## orthorhombic antimony selenide (100)/α-Ge$_{3}$N$_{4}$ (10$\bar{1}$0) interface
r²SCAN+rVV10 results
work of separation: 1.02 J/m²
shortest distance across: 2.05 Å
interface dipole: -0.66 eV

## amorphous Si$_{30.8}$B$_{3}$O$_{66.2}$
r²SCAN+rVV10 results
remark: a learned potential made the glass; the cells have voids; this method failed its lab check; its conductivities tend to be low
Allen-Feldman thermal conductivity at 300 K: 0.920 W/(m K)
thermal diffusivity at 300 K: 0.569 mm²/s

## amorphous Ti50Cu50
r2SCAN results
remark: a learned potential made the glass; this method failed its lab check
total thermal conductivity (100 K): 1.90 W/(m K)
total thermal conductivity (150 K): 2.67 W/(m K)
total thermal conductivity (200 K): 3.38 W/(m K)
total thermal conductivity (250 K): 4.06 W/(m K)
total thermal conductivity (400 K): 6.11 W/(m K)
total thermal conductivity (500 K): 7.51 W/(m K)

## HfPt$_{2}$Si$_{2}$ (#139), (100) slab, film 7.9 angstroms in thickness
r2SCAN results
surface energy: 1.43 J/m²